VW6Mo intermetallic [No. 65] | DFT-r2SCAN | cell volume (Z = 2): 248.8 Å³